At the r2SCAN level, MgCd2C3N6 (C2/m) shows a reciprocal of the direction-averaged inverse hole effective mass of 0.898 m_e, a highest zone-center phonon frequency of the computed cell of 2104 cm-1 and a MgCN2–CdCN2 mixing energy (R-3m endmembers as reference) of 4.051 meV/atom.
According to PBEsol, PS2Se2Tl (C2) has a reciprocal of the direction-averaged inverse hole effective mass of 0.481 m_e, a Voigt–Reuss–Hill shear modulus of 10.03 GPa, a Hill Young's modulus EH of 25.61 GPa, a VRH Poisson's ratio of 0.277 and a polycrystalline P-wave velocity of 2.590 km/s.
At the r2SCAN level, BaO8SrW2 (I-4) shows a reciprocal of the direction-averaged inverse hole effective mass of 2.742 m_e, a highest zone-center phonon frequency of the computed cell of 938.5 cm-1 and a BaWO4–SrWO4 mixing energy (I41/a endmembers as reference) of 10.12 meV/atom.
At the HSE06+D3 level, C8H16N2O8S2 (P-1) (under uniaxial strain of -1% in the [001] direction) (remark: doubtful) shows a reciprocal of the direction-averaged inverse hole effective mass of 8.030 m_e.
At the r2SCAN level, Br6CsIn2Rb (Cm) (remark: doubtful) shows a reciprocal of the direction-averaged inverse hole effective mass of 1.688 m_e.
At the r2SCAN level, Hg2Mg3Se6Zn (P3m1) shows a reciprocal of the direction-averaged inverse hole effective mass of 0.238 m_e.
According to LDA, CaS4Sr3 (P4/mmm) has a reciprocal of the direction-averaged inverse hole effective mass of 0.481 m_e, a Voigt–Reuss–Hill shear modulus of 38.25 GPa, a Hill Young's modulus EH of 94.77 GPa, a C11 of 108.3 GPa and a C12 of 52.65 GPa.
According to r2SCAN+D3(BJ), Ag2I6Te (R-3) has a reciprocal of the direction-averaged inverse hole effective mass of 0.799 m_e, a Voigt–Reuss–Hill shear modulus of 7.80 GPa, a Hill Young's modulus EH of 20.26 GPa, a C11 of 35.19 GPa, a C12 of 14.89 GPa and a C13 of 9.41 GPa.
At the PBEsol level, C6N6NaPtRb (P312) (remark: doubtful) shows a reciprocal of the direction-averaged inverse hole effective mass of 3.921 m_e.
At the r2SCAN level, Mg6O8Ti (Fm-3m) (under uniaxial strain of -1% in the [001] direction) shows a reciprocal of the direction-averaged inverse hole effective mass of 1.988 m_e, an E_strained − E_unstrained of 0.692 meV/atom and a uniaxial tensile stress (negative in compression) of -2.252 GPa.
At the GAM level, AlGe2O6Ta (R-3) (R-3 atomic arrangement with 100% mixed pairs) shows a reciprocal of the direction-averaged inverse hole effective mass of 0.634 m_e.
According to r2SCAN, BiO6Pb2Ta (I4/m) has a reciprocal of the direction-averaged inverse hole effective mass of 0.449 m_e.
At the PBEsol+D3(BJ) level, Cd3Mg2S4Se (R3m) shows a reciprocal of the direction-averaged inverse hole effective mass of 0.420 m_e.
At the r2SCAN+D3(BJ)-ATM level, Y3NbO7 (Pnma) shows a reciprocal of the direction-averaged inverse hole effective mass of 2.934 m_e.
According to vdW-DF3-opt1, InS (Pnnm) (remark: doubtful: it relaxed to a cell whose proportions differ from the given one's by over 8%) has a reciprocal of the direction-averaged inverse hole effective mass of 0.334 m_e.
According to r2SCAN, LaO4Ta (Pbca) (under biaxial strain of -2.4% in the (001) plane) has a reciprocal of the direction-averaged inverse hole effective mass of 1.066 m_e, an E_strained − E_unstrained of 17.45 meV/atom and an avg. in-plane stress (+ = tension) of -8.332 GPa.